DFT results

## film of 1T'-MoTe2 (001) on hexagonal K3Sb (10-10), fit 2
r²SCAN+rVV10 results
remark: this method failed a lab check: work of separation
work of separation: 0.394 J/m²

## interface between Bi (0001) and Nb2O5 (111)
r²SCAN+rVV10 results
remark: this method failed a lab check: a work of adhesion's change between two substrates
work of separation: 0.32 J/m²
work of adhesion (at most twice the metal's surface energy): 0.32 J/m²

## P42/nmc HfO2(001) on P4/nmm Bi2OS2(001)
r²SCAN+rVV10 results
work of separation: 0.378 J/m²
shortest distance across: 2.85 Å
interface dipole: 0.272 eV

## film of monoclinic HfO2 (10-1) on α-CdP2 (010)
r²SCAN+rVV10 results
work of separation: 0.594 J/m²
shortest distance across: 2.20 Å
interface dipole: -0.480 eV

## interface between Ta (110) and C-terminated Ti3AlC (001)
r²SCAN+rVV10 results
work of separation: 4.28 J/m²
work of adhesion (at most twice the metal's surface energy): 4.28 J/m²
contact angle: 60 degrees
spacing: 1.71 Å

## film of hexagonal Pd2Ge (10-10) on rhombohedral Pt3Te4 (0001)
r²SCAN+rVV10 results
work of separation: 1.47 J/m²
shortest distance across: 2.62 Å
contact potential: -0.0893 eV

## film of hexagonal ZnO (11-20) on cubic Si (110), fit 4
r²SCAN+rVV10 results
work of separation: 2.31 J/m²
shortest distance across: 1.68 Å
interface dipole: -0.646 eV

## film of antifluorite Ir2P (100) on cubic YN (100)
r²SCAN+rVV10 results
remark: this method failed a lab check: work of separation
work of separation: 2.31 J/m²

## film of rhombohedral Al2O3 (0001) on rhombohedral IrF3 (0001)
r²SCAN+rVV10 results
work of separation: 2.67 J/m²
shortest distance across: 1.84 Å
interface dipole: -0.957 eV

## Fm-3m Ni(111) on P63/mmc SrCuAs(0001)
r²SCAN+rVV10 results
remark: this method failed a lab check: work of separation
work of separation: 1.23 J/m²

## film of stannite Cu2CdSnTe4 (101) on cubic ZrO2 (111)
r²SCAN+rVV10 results
work of separation: 0.577 J/m²
shortest distance across: 2.08 Å
interface dipole: 0.915 eV

## film of cubic PtP2 (110) on tetragonal ScVO4 (101)
r²SCAN+rVV10 results
work of separation: 0.608 J/m²
shortest distance across: 1.68 Å
interface dipole: 1.06 eV